First-principles data

DFT-r2SCAN run on AuRu4Zr5 in P4/mmm, no. 123 finished: average interband dielectric loss factor ε″ over the 800–2500 nm band = 40
DFT-r2SCAN run on ordered Hf1.5Zr0.5Ge in Fmm2, no. 42 finished: average interband dielectric loss factor ε″ over the 800–2500 nm band = 24
DFT-r2SCAN run on Ti2TaC2 in C2/c finished: average interband dielectric loss factor ε″ over the 800–2500 nm band = 23
DFT-r2SCAN run on PtSr2Ge3 in Fmmm, no. 69 finished: average interband dielectric loss factor ε″ over the 800–2500 nm band = 20